DFT results

## Zr4MgN5 (I4/m)
PET-OMat-S (machine-learned potential) results
unit-cell volume (Z = 2): 236.8 Å³

## CdSnSbBi (R3m)
GGA-PBE results
conventional cell volume (hexagonal axes): 369.8 Å³
number of formula units Z: 3

## Pd3Nb (P63/mmc)
HSE results
conventional cell volume (8 atoms): 121.3 Å³
volume per atom: 15.17 Å³

## K2CuIrH6 (P-3m1)
r2SCAN+D3(BJ) results
cell volume V: 133.4 Å³
number of formula units Z: 1

## BiSbS3 (Cm)
r2SCAN+D3(BJ) results
unit cell volume (Z = 6): 756.5 Å³

## NbW2 (P-3m1)
GGA-PBEsol results
cell volume (3 atoms): 48.48 Å³
volume per atom: 16.16 Å³

## Ni2RuW (I-4m2)
PET-OMat-S (machine-learned potential) results
unit cell volume (8 atoms): 102.8 Å³
volume per atom: 12.85 Å³

## InGa3O6 (R3)
PET-MAD-S 1.6+D3(BJ) (machine-learned potential) results
conventional cell volume (hexagonal axes): 308.1 Å³
number of atoms in the cell: 30